Mo5Nb2Ti (I4/mmm)
functional: LDA (VWN)
computed band gap: 0.0 eV

beta-CrK2O4
functional: optB88-vdW
E_f: -2.3 eV atom⁻¹
measured: formation enthalpy = -333.4 kcal/mol (291 K)

Cr2ScC2 (Fddd)
functional: r2SCAN with spin–orbit coupling
orbital magnetic moment of chromium with spins along the b axis: -0.007 μB
orbital contribution to the Cr magnetic moment with spins oriented along the c axis: -0.007 μB

NiNbGe(010) slab (Pnma), 5.6 Å thick
functional: HSE
remark: doubtful: it includes the strain energy of another functional's geometry
surface energy per unit area: 2.5 J/m^2

Zn5Cu4Si (C2/m)
functional: r²SCAN
electric field gradient V_zz at Si: 4.41 ×10²¹ V/m²
η_Q(Si): 0.32

CoNi3 (P63/mmc)
functional: r²SCAN
shear modulus: 80 GPa

Hf3B4 (Immm)
functional: r²SCAN
shear modulus: 203 GPa
modulus of elasticity in tension: 468 GPa
Poisson ratio: 0.15
theoretical density: 11.8 g/cm3
incompressibility K: 222 GPa
Ranganathan–Ostoja-Starzewski anisotropy index: 0.13

Pd2NbTi (P4/mmm)
functional: r²SCAN
shear modulus: 68.0 GPa
modulus of elasticity in tension: 182 GPa
Poisson ratio: 0.34
theoretical density: 9.32 g/cm3
incompressibility K: 186 GPa
Ranganathan–Ostoja-Starzewski anisotropy index: 2.0